DFT results

Within r²SCAN+D4, I₂LaLuO₂ (P4mm) is found to have a unit-cell volume of 149.3 Å³ and a number of atoms in the cell of 6.
Within r²SCAN+U, F₅Fe₆O₇ (C2) is found to have a unit-cell volume (Z = 2) of 393.1 Å³.
Within r2SCAN, simple cubic Bi is found to have a unit-cell volume of 34.51 Å³ and a number of atoms in the cell of 1.
Within MACE-MPA-0 (machine-learned potential), AlC₃Hf₅Ta (P3m1) is found to have a unit-cell volume of 163.8 Å³ and a number of formula units Z of 1.
CGe₄SiSn₂ (Fmm2) was studied in SevenNet-0 (machine-learned potential) (remark: doubtful: it relaxed to a cell whose proportions differ from the given one's by over 8%), where its unit-cell volume equals 718.1 Å³ and its number of atoms in the cell equals 32.
CdGeN₂ (R3m) was studied in PBE+D3(BJ), where its unit-cell volume (hexagonal axes, Z = 3) equals 164.4 Å³.
Within r²SCAN+D3(BJ)-ATM, C₄H₉Cl₂F₃O₃PSeSb (P2₁/c) is found to have a unit-cell volume (Z = 4) of 1353 Å³.
Within r²SCAN+rVV10, AgC₂LaO₆ (Pmc2₁) is found to have a unit-cell volume of 247.6 Å³ and a number of atoms in the cell of 20.
Within r²SCAN+rVV10, Li₂C₆N₉H₂Cl (P1) is found to have a unit-cell volume (Z = 2) of 419.2 Å³ and a volume per atom of 10.48 Å³.
Within r2SCAN, BaO₄PaRb (I4mm) is found to have a unit-cell volume of 268.0 Å³, a number of atoms in the cell of 14 and a volume per atom of 19.14 Å³.
Within r2SCAN, Mg₂Rh₃Zr (P3̄m1) is found to have a unit-cell volume of 93.96 Å³ and a number of atoms in the cell of 6.
Within r2SCAN, Ta3NbO10 (Pmm2) is found to have a unit-cell volume of 174.4 Å³ and a number of formula units Z of 1.